DFT results

Within r2SCAN+rVV10, a Fd-3m Si(110)/P2<sub>1</sub>/m In<sub>6</sub>S<sub>7</sub>(101) stack is found to have a work of separation of 1.40 J m⁻², a shortest film–substrate distance of 2.19 angstrom and an interfacial dipole shift of 0.0197 eV.

the La-Y-Sc compound La<sub>6</sub>Y<sub>5</sub>Sc in Immm, no. 71 was studied in DFT (r2SCAN), where its lanthanum 5d occupation number per atom equals 2.5, its occupied La 5d band center relative to the Fermi level equals -0.90 eV, its lanthanum 4f occupation number per atom equals 0.1, its yttrium 4d occupation number per atom equals 1.9 and its occupied Y 4d band center relative to the Fermi level equals -0.79 eV.

Ga7AlAs2Sb6 in Pm (+2.4% biaxial strain in the (001) plane, other dimensions held) was studied in DFT (r2SCAN), where its mean nearest-neighbor separation equals 2.606 angstrom, its minimum distance from Sb to its nearest neighbors equals 2.648 angstrom and its maximum first-shell Sb–neighbour separation r<sub>max</sub> equals 2.727 angstrom.

N on Te's site in Sb2Te3 in C2/m (site 4i at 0.36 0 0.5) was studied in r2SCAN+rVV10 with HSE06 band edges (remark: further charges may be stable), where its (+1/-1) transition level above the valence band equals 0.01 eV and its (+1/-1) transition level below the conduction band equals 0.51 eV.

Within hybrid DFT (HSE06), the Cu-In-Sn compound CuInSn<sub>2</sub> in P4/mmm, no. 123 (remark: doubtful: it includes the strain energy of another functional's geometry) is found to have a heat of formation of 0.11 eV per atom.

Within PBE0, a complex of a Hf-for-Al substitution and a N-for-O substitution in alpha-alumina in R-3c, no. 167 is found to have a metastable (+3/+2) triple donor level above the valence band of 0.80 eV.

lead-tin yellow type I (Pb<sub>2</sub>SnO<sub>4</sub>) in P4<sub>2</sub>/mbc, no. 135 was studied in DFT (r2SCAN), where its energy gain upon hole self-trapping equals 0.04 eV and its STH level depth equals 0.89 eV.

a P-3m1 HfS<sub>2</sub>(0001)/R-3m MgCN<sub>2</sub>(01-12) stack was studied in r2SCAN+rVV10, where its work of separation equals 0.32 J m⁻², its shortest film–substrate distance equals 3.06 angstrom and its interfacial dipole shift equals -0.18 eV.